Simulation summary

YMg2Au4Sn (space group R-3m); DFT (r2SCAN); avg. Bader charge (Y) 1.82 e; avg. Bader charge (Mg) 1.60 e; avg. Bader charge (Au) -1.36 e; avg. Bader charge (Sn) 0.43 e
HfZr2S6 (space group P-31m), sheet, 1 layer; rev-vdW-DF2; cleavage energy 0.32 J m-2
Tl3Cu2SnBr9 (space group P-3m1); r²SCAN+rVV10; shortest Cu–Br bond length 2.53 Å; shortest Sn–Br bond length 2.70 Å; shortest Tl–Br bond length 3.40 Å
La2CuRhO6 (space group R-3); DFT (r2SCAN); electron effective mass in the ab plane 4.2 m₀; me*[001] 4.9 m₀
Mn2Rh4NiPd (space group Cmmm); PET-OMat-S (machine-learned potential); volume 13.6 A^3/atom
BaSn6Te8 (space group P-3); r²SCAN+rVV10; DOS at the Fermi level 0.47 per eV per atom
K6MgH8 (space group Fm-3m); hybrid DFT (HSE06); theoretical smallest direct gap 3.70 eV; theoretical band-gap energy (incl. SOC) 3.35 eV
Fm-3m Rb2S(111) on P-3m1 Nd2O2Se(0001); r²SCAN+rVV10 with HSE06 band edges (remark: 4f levels left out); VBO (Rb2S − Nd2O2Se) 0.27 eV; CBO (Rb2S − Nd2O2Se) 0.25 eV
Pb(AsF6)F (space group P-1), (-131) slab, terminated by half a layer of F, with half a layer of As2F10, 2 F, Pb, Pb, half a layer of F and As2F10 beneath, from the bulk band edges; hybrid DFT (HSE06); E_vac − E_VBM 10.04 eV
zinc-blende BeS, p-type carriers; r²SCAN+SOC; largest ratio of power factor to scattering time at 300 K with a thermopower of at least 100 μV/K in magnitude 18 ×10¹⁰ W/(m K² s)
NaHgAuSe2 (space group Pccm); r²SCAN+rVV10; mean Na Bader volume 9.4 Å3; mean Hg Bader volume 25.6 Å3; mean Au Bader volume 30.7 Å3; mean Se Bader volume 30.7 Å3
Ni5CuGa4 (space group P4/mmm); DFT (r2SCAN); real part ε1 of the complex permittivity for 633 nm light -4.9; Im(ε) at 633 nm 11
Zr2CoNi6 (space group C2/m); DFT (r2SCAN); C44 68.6 GPa; C55 64.9 GPa; C66 69.9 GPa; C15 -14.4 GPa; C25 24.0 GPa; C35 -4.4 GPa
FeB4 (space group Pnnm), (010) slab, film thickness 10.5 Å; DFT (LDA) (remark: doubtful: it includes the strain energy of another functional's geometry); surface energy σ 4.12 J m-2
ZrSiS (space group P4/nmm); DFT (r2SCAN); zirconium phonon band centre 189 cm⁻¹; silicon phonon band centre 304 cm⁻¹; sulfur phonon band centre 275 cm⁻¹
CoGa4Al (space group I4/mcm), (211) slab, spin-unpolarized; DFT-PBEsol; surface energy σ 1.15 J m-2